Computed values

Compound & Symmetry & Functional & Remark & Result \\
\hline
K3Cu3P2 & R-3m & r2SCAN & - & Δa/a (%) per 1% ΔV/V 0.41; percent c-axis strain at 1% volumetric strain 0.19 \\
FeOCl-type ZrNI & - & r2SCAN+rVV10 & - & Δa/a (%) per 1% ΔV/V 0.09; percent change in lattice parameter b per 1% change in volume 0.10; percent c-axis strain at 1% volumetric strain 0.81 \\
Y$_5$Ge$_2$O$_{12}$ & C2/m & r2SCAN & In frozen waves, with the same functional and other k-points, the mode nearest to the one at 95 cm⁻¹ lies at 113, so that frequency is doubtful & Δa/a (%) per 1% ΔV/V 0.26; percent change in lattice parameter b per 1% change in volume 0.32; percent c-axis strain at 1% volumetric strain 0.43 \\